Computed values

At the r²SCAN level, V4WCr5 (space group P4/mmm) shows a Fermi-level DOS projected onto V 3d orbitals (per eV per V atom) of 0.81, a Fermi-level DOS projected onto W 5d orbitals (per eV per W atom) of 0.21 and a Fermi-level DOS projected onto Cr 3d orbitals (per eV per Cr atom) of 0.65.